Calculations on SnK₂O₃ (space group No. 62) with DFT (r2SCAN) yield a Pugh's ductility index (B/G) of 2.12, a longitudinal elastic wave velocity (v_l) of 4.67 km s⁻¹, a shear wave velocity of 2.51 km s⁻¹, a mean sound velocity v_m of 2.80 km s⁻¹, a T_Debye of 322 K and a minimum lattice thermal conductivity of 0.80 W/m-K.
With r²SCAN+rVV10, we obtain for Tl₄FrCl₅ (space group No. 71) an energy spacing of the two uppermost valence bands of 0.22 eV.
With DFT (r2SCAN), we obtain for Ti6ZnBi2 (space group P-62m) a Fermi-level DOS projected onto Ti 3d orbitals (per eV per Ti atom) of 0.85, a Fermi-level DOS projected onto Zn 3d orbitals (per eV per Zn atom) of 0.036, a Fermi-level DOS projected onto Bi 6s orbitals (per eV per Bi atom) of 0.003 and a Fermi-level DOS projected onto Bi 6p orbitals (per eV per Bi atom) of 0.062.
With DFT (r2SCAN), we obtain for Al₈Fe₄Ca (space group No. 139) a first moment of the normalized calcium partial phonon density of states of 210 cm⁻¹, a first moment of the normalized iron partial phonon density of states of 213 cm⁻¹ and a first moment of the normalized aluminum partial phonon density of states of 269 cm⁻¹.
Calculations on an Ag-site vacancy in InCdAgS₃ (space group No. 8) (growth conditions giving the lowest defect formation energy) with r²SCAN+rVV10 with HSE06 band edges (remark: further charges may be stable) yield an E_f(q = +1, E_F = E_VBM) of 1.41 eV and an E_f(q = -1, E_F = E_VBM) of 1.39 eV.
Calculations on the ordered Mg₀.₅Hg₀.₅SiAs₂(001) surface (space group No. 82) (terminated by a half layer of As over MgSi, from the bulk band edges) with hybrid DFT (HSE06) yield a surface EA of 4.22 eV.
Calculations on In4GaPAs4 (space group Imm2) with vdW-DF2 yield an atomic volume of 30.3 Å3/atom.
Calculations on GaTbTeO₆ (space group No. 149) with DFT (r2SCAN) (remark: 4f levels left out) yield a distance to the convex hull of 0.0 meV per atom, a mass per unit volume of 6.76 g/cc and a SOC-corrected formation energy of -2.239 eV per atom.
Calculations on interstitial Tb diffusion in Al₃Tb₅Ca (space group No. 193) (path: the easiest that leads in all three directions) with r²SCAN on a learned potential's paths yield an energy barrier for 3D migration of 0.69 eV.
With DFT (r2SCAN), we obtain for OsTmB₄ (space group No. 55) a Tm 5d PDOS per atom integrated over occupied states of 2.1, a barycentre of the filled part of the Tm 5d band referenced to the Fermi energy of -4.73 eV, an Os 5d PDOS per atom integrated over occupied states of 6.7, a barycentre of the filled part of the Os 5d band referenced to the Fermi energy of -3.83 eV, a B 2p PDOS per atom integrated over occupied states of 2.5 and a barycentre of the filled part of the B 2p band referenced to the Fermi energy of -5.35 eV.
Calculations on SrZrN₂ (101̄4) [R3̄m] with a GaTe (201̄) [C2/m] overlayer with r²SCAN+rVV10 yield a W_sep of 0.392 J m⁻², a shortest interatomic distance across the interface of 3.20 angstrom and an interface dipole potential of 0.595 eV.
Calculations on VBi (space group Pmma) with DFT (r2SCAN) yield a mean-field ordering temperature of 773 K, a paramagnetic Curie temperature θ_p of -1300 K and a bandwidth of the spin-wave dispersion of 519 meV.
With DFT (PBEsol), we obtain for Fe6IrSi (space group R-3m) a net magnetization of 1.70 Bohr magnetons per atom.
With DFT (r2SCAN), we obtain for Ag₂La₂O₂TeSe (space group No. 99) a peak electromechanical coupling k² of the shear thickness mode of 0.1 %, a maximum effective transverse piezoelectric stress constant of a clamped thin film of 0.06 C m⁻² and a highest piezoelectric harvester figure of merit of 0.02 GPa.
Calculations on CrRbP₂Se₆S (space group No. 5) with r²SCAN+rVV10 yield a distance to the convex hull of 4 meV per atom, an E_coh of 3.37 eV per atom and a mass per unit volume of 3.96 g/cc.
Calculations on 1T-TiSe₂ (space group No. 164) (shear strain of +3% between the [11̄00] and [0001] directions) with rVV10 yield an electronic DOS in a window of about ±0.2 eV centered on the Fermi energy of 0.338 states/eV per atom, an average Fermi velocity of 3.323 10⁵ m/s, an E_strain of 0.800 meV per atom and a tangential stress of 0.378 GPa.
Calculations on hcp Ir (space group No. 194) with optB88-vdW (remark: without LO-TO splitting) yield a maximum zone-center phonon frequency (no LO-TO splitting) of 192 cm⁻¹.
Calculations on Al₄AgIrSc₂ (space group No. 38) with DFT (r2SCAN) yield an enthalpy of formation of -0.66 eV per atom.
With r²SCAN+rVV10, we obtain for BaTiSi₃O₉ (112̄0) [P6̄c2] with a SiS₂ (100) [Ibam] overlayer a W_sep of 0.142 J m⁻², a shortest interatomic distance across the interface of 2.43 angstrom and an interface dipole potential of -1.08 eV.
Calculations on α-GeTe (space group R3m) with r²SCAN+rVV10 shifted to the HSE06 gap yield a refractive index perpendicular to the c axis at 589 nm of 5.72 and a refractive index along the c axis at 589 nm of 6.22. Experimentally, it has a refractive index of 6 (polycrystal, 298 K, zero-frequency limit, electronic part only) and a refractive index of 6.
With DFT (r2SCAN), we obtain for TiPd3 (space group P63/mmc) a volume-normalized absorption cross section of a small nanosphere in water (400–700 nm) of 7.9 μm²/μm³ and a volume-normalized absorption cross section of a small nanosphere in water (700–1350 nm) of 2.1 μm²/μm³.
With rVV10, we obtain for a sheet of W2SeTe3 (space group P2/m) (2 layers) a cleavage energy of 0.49 J m⁻².
Calculations on PdFeCaGe₂ (space group No. 119) with DFT (r2SCAN) yield an incompressibility of 91 GPa.
With r²SCAN+rVV10, we obtain for AuBiBaTe₃ (space group No. 11) a distance to the convex hull of 49 meV per atom, an E_coh of 3.47 eV per atom, a mass per unit volume of 7.57 g/cc and a SOC-corrected formation energy of -0.741 eV per atom.
Calculations on tetragonal SnK₂Cl₆ (space group No. 128) with r²SCAN+rVV10 yield a mean Bader effective charge Q_B of K of 0.89 e, a mean Bader effective charge Q_B of Sn of 2.13 e and a mean Bader effective charge Q_B of Cl of -0.65 e.
Calculations on ordered Mg₁.₅Hg₀.₅PbS₃ (space group No. 156) (constrained to the Mg₃Cd₂HgS₆ lattice) with hybrid DFT (HSE06) yield a mean nearest-neighbor separation of 2.461 angstrom and a mean distance d_avg of the 4 nearest atoms from the Pb site of 2.747 angstrom.
Calculations on VYF₅ (space group No. 15) with r²SCAN+U yield an elastic stiffness C11 of 212 GPa, an elastic stiffness C12 of 27.9 GPa, an elastic stiffness C13 of 65.8 GPa, an elastic stiffness C22 of 166 GPa, an elastic stiffness C23 of 72.6 GPa and an elastic stiffness C33 of 135 GPa.
With r²SCAN+rVV10, we obtain for BaAg2SeS (space group I4cm) an Ag 4d PDOS per atom integrated over occupied states of 9.9, a band center ε_4d − E_VBM of occupied Ag states of -3.40 eV, a Ba 5p PDOS per atom integrated over occupied states of 6.0, a band center ε_5p − E_VBM of occupied Ba states of -12.35 eV, a Se 4p PDOS per atom integrated over occupied states of 5.3 and a band center ε_4p − E_VBM of occupied Se states of -1.65 eV.
With r²SCAN+rVV10, we obtain for the (001) surface of CaSn4Te5 (space group I4/mmm) a surface energy σ of 0.35 J m⁻².
Calculations on Ir₂ScSiB (space group No. 107) with DFT (r2SCAN) yield an atomic volume of 13.8 Å3/atom.
With r²SCAN+rVV10, we obtain for Cu (111)/Si₃N₄ (0001) (β-silicon nitride type) an interfacial spacing d of 1.57 angstrom.
With r²SCAN + spin-orbit coupling, we obtain for RhSbSe₃ (space group No. 62) a r2SCAN-calculated gap including spin-orbit effects of 0.60 eV.